First-principles data

We ran PBE+U on Eu<sub>3</sub>Nd<sub>2</sub>Sb<sub>3</sub> (P6<sub>3</sub>/mcm, No. 193) and found that its unit cell volume (16 atoms) is 531.7 Å³ and its volume per atom is 33.23 Å³.
We ran DFT-r2SCAN on Ca<sub>8</sub>H (Fm-3m, No. 225) and found that its unit cell volume (Z = 4) is 1331 Å³.
When ordered Hf<sub>0.375</sub>Zr<sub>0.625</sub>Si (Pm, No. 6) is calculated with WC, the unit cell volume (16 atoms) is 275.1 Å³.
When ScLiGa<sub>2</sub> (R-3m, No. 166) is calculated with PET-MAD-S 1.6 (machine-learned potential), the unit cell volume (hexagonal axes) is 211.2 Å³, the number of atoms in the cell is 12 and the volume per atom is 17.60 Å³.